{"formula": "Cu2ZrGa intermetallic", "sg": "Fm-3m", "case": "(111) face", "xc": "GGA-PBE", "surface energy per unit area [J m-2]": 1.55}
{"formula": "LT-PtTiGe", "xc": "AM05", "calculated band gap [eV]": 0.87}
{"formula": "AlPS4", "sg": "P222", "xc": "rev-vdW-DF2", "ρ_calc [g/cm³]": 2.06, "energy relative to competing phases [meV atom⁻¹]": 26}
{"formula": "Li2GeN2", "sg": "I4/mmm", "xc": "r²SCAN", "conduction-band effective mass [m₀]": 0.46}